formula  space group  case  functional  remark  result
ScAsS₃  No. 62  arsenic vacancy, growth conditions most conducive to defect formation  r2SCAN+rVV10 with HSE06 band edges  -  ΔEf(q = +1) with the Fermi energy at the VBM 0.38 eV; ΔEf(q = -1) with the Fermi energy at the VBM 2.15 eV; ΔEf(q = -3) with the Fermi energy at the VBM 4.79 eV
Bi3ScS6  R-3  -  r2SCAN + spin-orbit coupling  The undoped crystal's own electrons and holes change the coefficient by 10 μV/K or more up to 10¹⁸ per cm³ at 900 K, and the second set's often at heavier doping and lower temperature too. Those values hang on the gap, and on giving electrons and holes the same relaxation time. r2SCAN usually makes a gap too narrow. HSE06 gives these bands a gap of 1.78 eV  equilibrium electron-hole pair density of the undoped crystal at 900 K 8.6e+16 cm⁻³
La₅Al₂Sn₂  No. 64  -  DFT-r2SCAN  -  number of electrons in occupied 5d states per La atom 2.0; barycentre of the filled part of the La 5d band referenced to the Fermi energy -1.31 eV; number of electrons in occupied 4f states per La atom 0.1; barycentre of the filled part of the La 4f band referenced to the Fermi energy -0.77 eV; number of electrons in occupied 3p states per Al atom 2.3; barycentre of the filled part of the Al 3p band referenced to the Fermi energy -1.04 eV
Ca2Ni4ZnAs3  P-4m2  -  DFT-r2SCAN  -  spectral width of the hyperbolic regime 0.00 eV; mean ε2 over 800–2500 nm (interband only, no Drude term) 26
Al₃Ge  No. 221  -  DFT-r2SCAN  -  plasma frequency ωp 12.25 eV; root-mean-square Fermi velocity 15.5 ×10⁵ m/s; interconnect figure of merit ρλ 5.25 ×10⁻¹⁶ Ω m²
TiCo₄Ga₅  No. 123  -  DFT-r2SCAN  -  bulk modulus B 164 GPa
In3AlNSb3  Amm2  -  DFT-HSE06  -  density of electronic states g(E) within roughly 0.2 eV on either side of the Fermi level 0.147 states/eV per atom
KP  No. 19  -  r2SCAN+rVV10  -  phonon cutoff frequency 379 cm^-1; highest LO phonon frequency at Γ 374 cm^-1; phonon band centre 176 cm^-1; Debye temperature ΘD based on the mean phonon frequency ⟨ω⟩ 337 K; largest frequency gap in the phonon band structure 53 cm^-1; zero-point energy (ZPE) 32.7 meV per atom